First-principles data

[PBEsol+DMFT] WRh [Pmma], +1.2% biaxial strain in the (010) plane: electronic specific heat coefficient = 3.598 mJ/(mol K²)